DFT results

hexagonal BiTi4N2S (space group P-6m2, hexagonal) was studied in r2SCAN meta-GGA, where its absorption cross section per unit volume of a small sphere in water from 400 to 700 nm equals 19 μm²/μm³ and its absorption cross section per unit volume of a small sphere in water from 700 to 1350 nm equals 4.6 μm²/μm³.